First-principles data

r2SCAN+rVV10 run on monoclinic Na2GeSe3 (P2_1/c, monoclinic) finished: elastic constant (C11) = 33.7 GPa, elastic constant (C12) = 6.9 GPa, elastic constant (C13) = 13.6 GPa, elastic constant (C22) = 39.0 GPa, elastic constant (C23) = 12.8 GPa, elastic constant (C33) = 41.5 GPa
r2SCAN+rVV10 on a learned potential's paths run on orthorhombic Sb2S3, migration of the sulfur vacancy, ion charge: -2, path: the easiest finished: migration barrier = 0.67 eV
r2SCAN+rVV10 run on film of BaAgP(0001) (P6_3/mmc) on MoSe2(0001) (P6_3/mmc) finished: work of separation = 0.631 J/m², shortest distance across = 3.27 Å, interface dipole = -2.40 eV
PBEsol run on orthorhombic Sc2ZrAgCu2Al3 (Amm2, orthorhombic) finished: lowest optical phonon at the zone centre (negative if imaginary) = 120.5 cm⁻¹, electron-phonon coupling constant λ = 0.392, electrons' mean free path at 300 K = 3.909 nm